DFT results

Formula & Symmetry & Method & Result \\
\hline
tetragonal MoNiTi$_2$ & P4/mmm, #123 & r2SCAN meta-GGA & elastic stiffness C11 263 GPa; elastic stiffness C12 148 GPa; elastic stiffness C13 121 GPa; elastic stiffness C33 293 GPa; elastic stiffness C44 58.9 GPa; elastic stiffness C66 113 GPa \\
orthorhombic ordered Mg$_{0.75}$Hg$_{0.25}$Se & Pmn2$_1$, #31 & r2SCAN+rVV10 & elastic stiffness C11 72.6 GPa; elastic stiffness C12 42.9 GPa; elastic stiffness C13 36.5 GPa; elastic stiffness C22 72.4 GPa; elastic stiffness C23 36.5 GPa; elastic stiffness C33 81.7 GPa \\
monoclinic Ca$_2$Ga$_2$Pd & C2/m, #12 & r2SCAN meta-GGA & elastic stiffness C11 70.1 GPa; elastic stiffness C12 44.8 GPa; elastic stiffness C13 39.0 GPa; elastic stiffness C22 92.1 GPa; elastic stiffness C23 43.6 GPa; elastic stiffness C33 86.3 GPa \\
epsilon-Cu$_3$Sb & Pmmn, #59 & r2SCAN meta-GGA & elastic stiffness C11 176 GPa; elastic stiffness C12 98.1 GPa; elastic stiffness C13 94.9 GPa; elastic stiffness C22 160 GPa; elastic stiffness C23 89.0 GPa; elastic stiffness C33 86.3 GPa \\
pentaerythritol (C$_5$H$_{12}$O$_4$) & - & r2SCAN+rVV10 & elastic stiffness C16 -2.3 GPa \\
monoclinic CrNpOS$_2$ & C2/m, #12 & r2SCAN meta-GGA & elastic stiffness C11 172 GPa; elastic stiffness C12 74.4 GPa; elastic stiffness C13 66.2 GPa; elastic stiffness C22 200 GPa; elastic stiffness C23 72.4 GPa; elastic stiffness C33 213 GPa \\
monoclinic GaSc$_2$Si & P2$_1$/m, #11 & r2SCAN meta-GGA & elastic stiffness C11 201 GPa; elastic stiffness C12 38.8 GPa; elastic stiffness C13 52.5 GPa; elastic stiffness C22 191 GPa; elastic stiffness C23 59.1 GPa; elastic stiffness C33 160 GPa \\
orthorhombic AlCa$_2$MnSe$_5$ & Cmc2$_1$, #36 & r2SCAN meta-GGA & elastic stiffness C11 102 GPa; elastic stiffness C12 29.2 GPa; elastic stiffness C13 25.2 GPa; elastic stiffness C22 53.9 GPa; elastic stiffness C23 40.2 GPa; elastic stiffness C33 58.5 GPa \\
monoclinic BiInLa$_4$ & C2/c, #15 & r2SCAN meta-GGA & elastic stiffness C11 71.7 GPa; elastic stiffness C12 19.7 GPa; elastic stiffness C13 24.1 GPa; elastic stiffness C22 74.1 GPa; elastic stiffness C23 25.8 GPa; elastic stiffness C33 52.9 GPa \\
Nb3GaSi & Cmmm & r2SCAN meta-GGA & elastic stiffness C11 351 GPa; elastic stiffness C12 119 GPa; elastic stiffness C13 129 GPa; elastic stiffness C22 337 GPa; elastic stiffness C23 117 GPa; elastic stiffness C33 302 GPa \\
triclinic Ta$_4$Ti$_5$W$_2$ & P$\bar{1}$, #2 & r2SCAN meta-GGA & elastic stiffness C44 47.5 GPa; elastic stiffness C55 35.7 GPa; elastic stiffness C66 38.7 GPa; elastic stiffness C14 -2.1 GPa; elastic stiffness C15 6.3 GPa; elastic stiffness C16 -4.2 GPa \\
monoclinic ordered TiTe$_{1.5}$S$_{0.5}$ & Pm, #6 & r2SCAN+rVV10 & elastic stiffness C46 4.9 GPa \\